With PBEsol, we obtain for Mn (elemental manganese) (space group Fm-3m) a conventional cell volume (4 atoms) of 41.79 Å³. With SCAN, we obtain for Ga2InN3 (space group Cm) a conventional cell volume (Z = 4) of 304.9 Å³. Calculations on CsGeH3K4N2O3 (space group P1) with r²SCAN yield a unit cell volume of 232.0 Å³ and a number of formula units Z of 1. With SCAN+rVV10, we obtain for CaMg2NP (space group P4/mmm) a unit cell volume of 81.83 Å³ and a number of atoms in the cell of 5. With PET-OMat-S (machine-learned potential), we obtain for BInN2 (space group R3m) a volume of the conventional unit cell (hexagonal axes, 12 atoms) of 129.1 Å³. Calculations on MoSTe (space group P-6m2) with HSE06+D3(BJ) yield a unit-cell volume (Z = 2) of 117.1 Å³. Calculations on GaInO3 (space group C2/m) with PBEsol yield a unit-cell volume (Z = 4) of 231.6 Å³ and a volume per atom of 11.58 Å³. Calculations on ORa2S (space group Imm2) with HISS yield a volume of the conventional unit cell of 473.7 Å³ and a number of atoms in the cell of 16. Calculations on HfO8V3 (space group Cmmm) with PBE yield a unit cell volume of 255.5 Å³ and a number of atoms in the cell of 24. With r2SCAN+rVV10, we obtain for Cl4HgNaRb (space group Ama2) a unit cell volume (Z = 4) of 818.4 Å³. With PBEsol, we obtain for MoNbW4 (space group Amm2) (remark: doubtful: it relaxed to a cell whose proportions differ from the given one's by over 8%) a unit cell volume of 190.5 Å³ and a number of atoms in the cell of 12. With PET-OMAD-S (machine-learned potential), we obtain for Al2BIn2N5 (space group I-4m2) a unit-cell volume of 224.8 Å³ and a number of atoms in the cell of 20. Calculations on HgZn3STe3 (space group R3m) with Stillinger-Weber (force field) yield a unit cell volume (hexagonal axes) of 650.4 Å³ and a number of atoms in the cell of 24. Calculations on Sc5Ru4Pb (space group P4/mmm) with r²SCAN yield a unit cell volume (Z = 1) of 178.5 Å³. Calculations on Sr2In3Bi2 (space group C2/m) with PBEsol yield a cell volume V of 435.5 Å³ and a number of atoms in the cell of 14. Calculations on zinc-blende CdTe (space group F-43m) with Stillinger-Weber (force field) yield a volume of the unit cell of 275.4 Å³, a number of atoms in the cell of 8 and a volume per atom of 34.43 Å³.